{"compound": "In2YLaS6", "space_group": "Pmn21, orthorhombic", "method": "optB88-vdW", "remark": "doubtful: it includes the strain energy of another functional's geometry", "enthalpy of mixing ΔH_mix from the Pnma end members YInS3 and LaInS3 [meV atom⁻¹]": 1.330}